DFT results

Sc₈PSe₄S₃ (space group R-3m) by DFT (r2SCAN) → EFG Vzz (P) -0.17 ×10²¹ V/m², quadrupole asymmetry parameter for phosphorus 0.00, EFG Vzz (S) 0.52 ×10²¹ V/m², quadrupole asymmetry parameter for sulfur 0.78, absolute value of the nuclear quadrupole coupling constant of sulfur 0.877 MHz, frequency of the uppermost S NQR line 0.481 MHz
LaZnAsO (space group R-3m) by DFT (r2SCAN) → EFG Vzz (O) -1.26 ×10²¹ V/m², quadrupole asymmetry parameter for oxygen 0.00, absolute value of the nuclear quadrupole coupling constant of oxygen 0.779 MHz, frequency of the uppermost O NQR line 0.234 MHz
Li₂Eu₅O₈ (space group C2/m) by DFT (r2SCAN) → EFG Vzz (Li) -0.08 ×10²¹ V/m², quadrupole asymmetry parameter for lithium 0.03, absolute value of the nuclear quadrupole coupling constant of lithium 0.082 MHz, frequency of the uppermost Li NQR line 0.041 MHz
SrMnNb₂N₄ (space group Cmcm) by DFT (r2SCAN) → EFG Vzz (Sr) -5.54 ×10²¹ V/m², quadrupole asymmetry parameter for strontium 0.53, absolute value of the nuclear quadrupole coupling constant of strontium 40.9 MHz, frequency of the uppermost Sr NQR line 6.65 MHz, EFG Vzz (Mn) -2.95 ×10²¹ V/m², quadrupole asymmetry parameter for manganese 0.18
V₂WCr (space group P4/mmm) by DFT (r2SCAN) → EFG Vzz (V) -0.04 ×10²¹ V/m², quadrupole asymmetry parameter for vanadium 0.00, absolute value of the nuclear quadrupole coupling constant of vanadium 0.052 MHz, frequency of the uppermost V NQR line 0.011 MHz, EFG Vzz (W) 2.35 ×10²¹ V/m², quadrupole asymmetry parameter for tungsten 0.00
NbPd₂ (space group I4/mmm) by DFT (r2SCAN) → EFG Vzz (Nb) -1.90 ×10²¹ V/m², quadrupole asymmetry parameter for niobium 0.00, absolute value of the nuclear quadrupole coupling constant of niobium 14.7 MHz, frequency of the uppermost Nb NQR line 2.46 MHz, EFG Vzz (Pd) -4.45 ×10²¹ V/m², quadrupole asymmetry parameter for palladium 0.00
WAlSi (space group I4mm) by DFT (r2SCAN) → EFG Vzz (Si) 0.80 ×10²¹ V/m², quadrupole asymmetry parameter for silicon 0.00
Sr₃InCrO₆ (space group R-3c) by r2SCAN+U → EFG Vzz (O) -3.67 ×10²¹ V/m², quadrupole asymmetry parameter for oxygen 0.64, absolute value of the nuclear quadrupole coupling constant of oxygen 2.27 MHz, frequency of the uppermost O NQR line 0.637 MHz
NaNb2O4(AsO4) (space group P21/c) by DFT (r2SCAN) → EFG Vzz (Na) -0.72 ×10²¹ V/m², quadrupole asymmetry parameter for sodium 0.85, absolute value of the nuclear quadrupole coupling constant of sodium 1.80 MHz, frequency of the uppermost Na NQR line 1.00 MHz, EFG Vzz (As) 3.89 ×10²¹ V/m², quadrupole asymmetry parameter for arsenic 0.11
Ca₂Pt₉Ga₆ (space group P6/mmm) by DFT (r2SCAN) → EFG Vzz (Ca) 1.19 ×10²¹ V/m², quadrupole asymmetry parameter for calcium 0.00, absolute value of the nuclear quadrupole coupling constant of calcium 1.18 MHz, frequency of the uppermost Ca NQR line 0.252 MHz
La2Pd3P4 (space group P-4m2) by DFT (r2SCAN) → EFG Vzz (La) -2.39 ×10²¹ V/m², quadrupole asymmetry parameter for lanthanum 0.95, absolute value of the nuclear quadrupole coupling constant of lanthanum 11.9 MHz, frequency of the uppermost La NQR line 2.30 MHz
YScCu₂Si₂ (space group P-3m1) by DFT (r2SCAN) → EFG Vzz (Cu) 5.73 ×10²¹ V/m², quadrupole asymmetry parameter for copper 0.00, absolute value of the nuclear quadrupole coupling constant of copper 30.5 MHz, frequency of the uppermost Cu NQR line 15.3 MHz, EFG Vzz (Si) 1.26 ×10²¹ V/m², quadrupole asymmetry parameter for silicon 0.00
BaLa₂ZnS₅ (space group I4/mcm) by DFT (r2SCAN) → EFG Vzz (Ba) -3.74 ×10²¹ V/m², quadrupole asymmetry parameter for barium 0.00, absolute value of the nuclear quadrupole coupling constant of barium 21.4 MHz, frequency of the uppermost Ba NQR line 10.7 MHz, EFG Vzz (La) -4.42 ×10²¹ V/m², quadrupole asymmetry parameter for lanthanum 0.30
C₁₅H₁₂ClN₃O₅ (space group P2₁) by r2SCAN+rVV10 → EFG Vzz (Cl) 34.4 ×10²¹ V/m², quadrupole asymmetry parameter for chlorine 0.13, absolute value of the nuclear quadrupole coupling constant of chlorine 67.9 MHz, frequency of the uppermost Cl NQR line 34.0 MHz
CsRhF₅ (space group Imma) by DFT (r2SCAN) → EFG Vzz (Cs) 3.02 ×10²¹ V/m², quadrupole asymmetry parameter for cesium 0.44, absolute value of the nuclear quadrupole coupling constant of cesium 0.250 MHz, frequency of the uppermost Cs NQR line 0.053 MHz, EFG Vzz (Rh) -9.29 ×10²¹ V/m², quadrupole asymmetry parameter for rhodium 0.14
La₅YCo₃ (space group C2/m) by DFT (r2SCAN) → EFG Vzz (Y) 7.05 ×10²¹ V/m², quadrupole asymmetry parameter for yttrium 0.65
La₂Ni₃As (space group Fmmm) by DFT (r2SCAN) → EFG Vzz (As) -5.78 ×10²¹ V/m², quadrupole asymmetry parameter for arsenic 0.02, absolute value of the nuclear quadrupole coupling constant of arsenic 43.5 MHz, frequency of the uppermost As NQR line 21.7 MHz
TiNi₂Al₃ (space group P4/mmm) by DFT (r2SCAN) → EFG Vzz (Ti) 3.35 ×10²¹ V/m², quadrupole asymmetry parameter for titanium 0.00, absolute value of the nuclear quadrupole coupling constant of titanium 20.0 MHz, frequency of the uppermost Ti NQR line 4.29 MHz, EFG Vzz (Ni) 1.06 ×10²¹ V/m², quadrupole asymmetry parameter for nickel 0.00
Pd₆AgAu₂ (space group C2/m) by DFT (r2SCAN) → EFG Vzz (Ag) 0.16 ×10²¹ V/m²
LaAg2BiO2S2 (space group P4mm) by DFT (r2SCAN) → EFG Vzz (Bi) -10.1 ×10²¹ V/m², quadrupole asymmetry parameter for bismuth 0.00, absolute value of the nuclear quadrupole coupling constant of bismuth 103 MHz, frequency of the uppermost Bi NQR line 17.2 MHz, EFG Vzz (O) 5.62 ×10²¹ V/m², quadrupole asymmetry parameter for oxygen 0.82
TlMoHCl6 (space group P1) by r2SCAN+U+rVV10 → EFG Vzz (H) 0.92 ×10²¹ V/m², quadrupole asymmetry parameter for hydrogen 0.10, absolute value of the nuclear quadrupole coupling constant of hydrogen 0.064 MHz, frequency of the uppermost H NQR line 0.049 MHz
Sc₂ZrRu₃ (space group P-3m1) by DFT (r2SCAN) → EFG Vzz (Sc) -0.11 ×10²¹ V/m², quadrupole asymmetry parameter for scandium 0.00, absolute value of the nuclear quadrupole coupling constant of scandium 0.600 MHz, frequency of the uppermost Sc NQR line 0.129 MHz, EFG Vzz (Zr) 0.70 ×10²¹ V/m², quadrupole asymmetry parameter for zirconium 0.00
Fe2Rh9Cu (space group P4/mmm) by DFT (r2SCAN) → EFG Vzz (Fe) -0.34 ×10²¹ V/m², quadrupole asymmetry parameter for iron 0.00, EFG Vzz (Cu) 0.22 ×10²¹ V/m², quadrupole asymmetry parameter for copper 0.00, absolute value of the nuclear quadrupole coupling constant of copper 1.15 MHz, frequency of the uppermost Cu NQR line 0.575 MHz
CuAg₃ (space group C2/m) by DFT (r2SCAN) → EFG Vzz (Cu) 0.25 ×10²¹ V/m², quadrupole asymmetry parameter for copper 0.37, absolute value of the nuclear quadrupole coupling constant of copper 1.33 MHz, frequency of the uppermost Cu NQR line 0.681 MHz